{"compound": "AlRhSe3", "space_group": "Pnma", "method": "HSE", "theoretical smallest direct gap [eV]": 2.17, "theoretical energy gap including spin-orbit interaction [eV]": 2.09}
{"compound": "SrFe3Ge2", "space_group": "P6_3/mmc", "method": "r²SCAN", "average Bader volume of Sr [Å^3]": 19.8, "average Bader volume of Fe [Å^3]": 13.8, "average Bader volume of Ge [Å^3]": 22.5}
{"compound": "HgPu(PO4)2", "space_group": "C2/m", "method": "r²SCAN+U", "distance to the convex hull [meV per atom]": 0.0, "ρ [g cm⁻³]": 5.59}
{"compound": "TmMoO4F", "space_group": "C2/m", "system": "interstitial O, in the growth that favours it most", "method": "r²SCAN with HSE06 band edges", "remark": "further charges may be stable", "defect formation energy at the valence band maximum (q = +2) [eV]": 0.77, "defect formation energy at the valence band maximum (q = +1) [eV]": 1.18, "defect formation energy at the valence band maximum (q = 0) [eV]": 2.42, "defect formation energy at the valence band maximum (q = -1) [eV]": 5.59, "defect formation energy at the valence band maximum (q = -2) [eV]": 8.59}
{"compound": "CaTi2O4", "space_group": "Cmcm", "method": "GGA-PBEsol", "shear modulus [GPa]": 103, "Young's modulus [GPa]": 263}
{"compound": "Ti6Rh7Al16", "space_group": "Fm-3m", "system": "neutral interstitial magnesium, 29-atom host supercell, chemical potentials taken from the elemental phases", "method": "rev-vdW-DF2", "formation enthalpy [eV]": 0.18}
{"compound": "Hf2S", "space_group": "P6_3/mmc", "system": "palladium at the hafnium position, x_Pd = 6.25%", "method": "rev-vdW-DF2", "DOS within ~0.4 eV of E_F [states/eV per atom]": 0.453}
{"compound": "MnAuCl4", "space_group": "C2/c", "method": "r²SCAN+U+rVV10 shifted to the HSE06 gap", "refractive index in the long-wavelength limit": 2.76, "high-frequency dielectric constant": 7.62, "real part of the complex refractive index at 589 nm": 1.53, "birefringence Δn at long wavelengths": 0.666, "589 nm birefringence": 1.229, "direct absorption onset at α = 1 μm⁻¹ [eV]": 0.96}
{"compound": "AlNbCl8", "space_group": "Cmcm", "method": "r²SCAN+rVV10", "mean Bader charge on aluminum atoms [e]": 2.46, "mean Bader charge on niobium atoms [e]": 2.40, "mean Bader charge on chlorine atoms [e]": -0.61}
{"compound": "Fe6GeSi", "space_group": "P4/mmm", "method": "r²SCAN", "mean Bader charge on iron atoms [e]": 0.15, "mean Bader charge on germanium atoms [e]": -0.49, "mean Bader charge on silicon atoms [e]": -0.40}
{"compound": "Tl2Cu2SnTe4", "space_group": "Fmm2", "system": "neutral tellurium-site vacancy", "method": "HSE", "ΔM_tot per vacancy [μ_B]": 0.00}
{"compound": "Co2Pd6Cu", "space_group": "P-6m2", "method": "r²SCAN + spin-orbit coupling", "orbital moment of Co for c-axis magnetisation [μ_B]": 0.103, "Co orbital magnetic moment (spin quantization axis along a) [μ_B]": 0.069}